- Li₅HBr₃F (space group Cm): SevenNet-l3i5 (machine-learned potential) lowest optical phonon frequency at Γ (imaginary shown as negative) -284.5 cm-1
- Y₂Se₃ (space group P2₁/m): PBEsol lowest optical phonon frequency at Γ (imaginary shown as negative) 48.40 cm-1
- NbAs (space group I4₁md), -1% equibiaxial strain in (110): PBEsol lowest optical phonon frequency at Γ (imaginary shown as negative) 151.3 cm-1
- hcp Ru (space group P63/mmc), +1.5% uniaxial strain along [11-20]: EAM (force field) lowest optical phonon frequency at Γ (imaginary shown as negative) 178.8 cm-1
- Ti₂MoPd (space group P4/mmm): HSE06 lowest optical phonon frequency at Γ (imaginary shown as negative) 94.54 cm-1
- PbSi₅C₆ (space group Pmm2): HISS lowest optical phonon frequency at Γ (imaginary shown as negative) 120.8 cm-1
- Pb₃Ga₂O₆ (space group I4/mmm): SevenNet-0 (machine-learned potential) lowest optical phonon frequency at Γ (imaginary shown as negative) -99.79 cm-1
- Cu₂HgGeSe₂Te₂ (space group Fmm2), +0.8% equibiaxial strain in (010): PET-OMAD-S (machine-learned potential) lowest optical phonon frequency at Γ (imaginary shown as negative) 29.11 cm-1
- PtNi₂Ge₃ (space group P4/mmm): PBEsol lowest optical phonon frequency at Γ (imaginary shown as negative) 38.99 cm-1
- AlMoPt₆ (space group P4/mmm): EAM (force field) lowest optical phonon frequency at Γ (imaginary shown as negative) 68.72 cm-1
- V₆AlZn (space group Pm3̄): MACE-MPA-0 (machine-learned potential) lowest optical phonon frequency at Γ (imaginary shown as negative) 58.05 cm-1
- YScCu (space group I4mm): SevenNet-l3i5 (machine-learned potential) lowest optical phonon frequency at Γ (imaginary shown as negative) 79.64 cm-1
- Zr₄RhGa (space group I422): PET-OMat-S (machine-learned potential) lowest optical phonon frequency at Γ (imaginary shown as negative) 66.88 cm-1
- MoN (space group P6₃/mmc): r2SCAN lowest optical phonon frequency at Γ (imaginary shown as negative) 113.7 cm-1
- WH (space group P6₃/mmc), -1.5% equibiaxial strain in (0001): PBEsol lowest optical phonon frequency at Γ (imaginary shown as negative) 147.5 cm-1
- Sc₂PdCu (space group P4/mmm): PBEsol lowest optical phonon frequency at Γ (imaginary shown as negative) 108.6 cm-1, c-axis resistivity due to electron-phonon scattering at room temperature 19.20 μΩ cm, mean free path le of conduction electrons at room temperature 5.209 nm